Formula & Symmetry & Case & Theory & Result \\
\hline
In2B3N5 & Cm & neutral N vacancy (site 4 of 5), 30-atom cell, from the pure elements & GGA-PBEsol & formation enthalpy 0.77 eV \\
SrSn2Bi & P4/mmm & - & r2SCAN+rVV10 & DOS at the Fermi level (SOC included) 0.62 per eV per atom \\